## Na5AgF6 (C2/m)
r²SCAN results
electron mass (along b): 0.61 m_e
electron mass (across that direction): 0.62 m_e